crystal & space group & system & functional & calculated band gap [eV] \\
\hline
SrNiO3 & P63mc & - & DD-PBE0 & 3.26 \\
Pd2Zn6Al & C2/m & - & r2SCAN & 0.00 \\
SnCdSe2 & - & sheet & HSE06@PBE & 1.24 \\
FeTa2F12 & P-1 & - & HSE06 & 3.77 \\